Computed values

Q: What does PET-OMat-S (machine-learned potential) give for Mo₂RuNi (Pmm2)?
A: The volume of the conventional unit cell is 56.05 Å³ and the number of atoms in the cell is 4.

Q: What does r²SCAN give for Zn₂GaO₂(BO₃) (Pbam)?
A: The cell volume V (36 atoms) is 343.4 Å³ and the volume per atom is 9.540 Å³.

Q: What does HSE06 give for rock-salt tin antimonide (Fm3̄m)?
A: The unit cell volume (Z = 4) is 228.5 Å³.

Q: What does r²SCAN give for Y3PdSn3 (C2/m)?
A: The unit cell volume (28 atoms) is 708.4 Å³ and the volume per atom is 25.30 Å³.

Q: What does PBEsol give for MgZn₂SeTe₂ (P3m1)?
A: The cell volume (6 atoms) is 165.6 Å³.

Task: estimate the r2SCAN+U result for Cs₂CuPuBr₆ (C2/m).
Answer: conventional cell volume 724.2 Å³ and number of atoms in the cell 20

Q: What does PBE give for hexagonal gallium phosphide?
A: The unit-cell volume is 83.36 Å³ and the number of formula units Z is 2.

Q: What does BLYP+D3 give for CdGa₂GeN₄ (I4̄2m)?
A: The volume of the conventional unit cell is 206.5 Å³, the number of formula units Z is 2 and the volume per atom is 12.91 Å³.

Q: What does PBEsol give for Fr₆O₂IBr (P6̄m2)?
A: The unit cell volume (10 atoms) is 399.4 Å³.

Task: estimate the r2SCAN+rVV10 result for SrBi₅O₉ (P1).
Answer: cell volume 254.5 Å³ and number of formula units Z 1

Task: estimate the MS1 result for BaMoSe₃ (P6₃/mmc).
Answer: cell volume 265.1 Å³ and number of atoms in the cell 10

Q: What does r²SCAN give for In₂AlP₂Sb (P3m1)?
A: The volume of the unit cell is 160.8 Å³, the number of formula units Z is 1 and the volume per atom is 26.80 Å³.